Simulation summary

DFT-r2SCAN run on Os2Sb2TeS in P-1, triclinic finished: cell volume (12 atoms) = 248.1 Å³, volume per atom = 20.67 Å³
BEEF-vdW run on LuNbO4 in F-43m finished: unit-cell volume (Z = 4) = 760.6 Å³, volume per atom = 31.69 Å³